formula, symmetry, functional, interband ε2 (0.5 eV), interband ε2 (0.75 eV), interband ε2 (1 eV), interband ε2 (1.25 eV), interband ε2 (1.5 eV), interband ε2 (2 eV)
barium copper indium selenide (BaCu2InSe4), "I-42m, #121", r²SCAN+rVV10, 9.2, 2.4, 0.83, 0.98, 2.6, 4.7